* C7H5AgN2 [P21/c]: r²SCAN+rVV10 theoretical minimum direct band gap 3.58 eV
* Cs$_{2}$Cr$_{2}$UO$_{9}$(NO$_{3}$)$_{2}$ [P$\bar{1}$]: DFT (r2SCAN) 5p orbital population per Cs atom (occupied states) 6.0, occupied Cs 5p band centre relative to the VBM -5.34 eV, 3d orbital population per Cr atom (occupied states) 3.9, occupied Cr 3d band centre relative to the VBM -3.51 eV, 6d orbital population per U atom (occupied states) 1.7, occupied U 6d band centre relative to the VBM -3.08 eV
* Pb$_{3}$Zn$_{4}$Te$_{7}$ [Cm]: DFT (r2SCAN) formation energy per atom -0.4 eV atom⁻¹
* CaB$_{2}$C$_{6}$ [Fmm2]: DFT (r2SCAN) C44 12.2 GPa, C55 266 GPa, C66 17.2 GPa
* BaSrS2 [P4/nmm], at 300 K: r²SCAN+rVV10 lattice thermal conductivity 5.3 W/mK, lattice contribution to thermal conductivity in the isotopically pure limit 5.4 W/mK, lattice thermal conductivity at a crystallite size of 100 nm 3.1 W/mK, lattice component of thermal diffusivity 4.0 mm²/s, constant-volume heat capacity 1.32 MJ/(m³ K), heat-capacity-weighted anharmonic phonon linewidth as a percentage of frequency 1.9
* Zr$_{5}$Ni$_{2}$Al [I4/mmm]: DFT (r2SCAN) distance between the nearest zirconium and nickel atoms 2.75 Å, distance between the nearest zirconium and aluminum atoms 3.09 Å
* monoclinic TaSe$_{3}$(10$\bar{1}$) on tetragonal PdSe(100): r²SCAN+rVV10 shortest distance across the interface 2.57 Å, interface dipole potential step ΔV -0.20 eV
* Ag$_{2}$In$_{2}$Te$_{3}$S [C2]: r²SCAN+rVV10 C11 63.8 GPa, C12 40.1 GPa, C13 31.3 GPa, C22 58.8 GPa, C23 40.6 GPa, C33 58.1 GPa